First-principles data

compound, space group, functional, result
NbMo3, Immm, DFT (PBEsol), cell volume V (Z = 2) 126.4 Å³
TaAl2, Fm-3m, EAM (force field), cell volume V (12 atoms) 262.0 Å³; volume per atom 21.83 Å³
Pd6Ni5Fe, "P2/m, #10", r2SCAN meta-GGA, cell volume V 156.7 Å³; number of atoms in the cell 12
AlZnMg, "I4mm, #107", MS-B86bl, cell volume V 105.2 Å³; number of formula units Z 2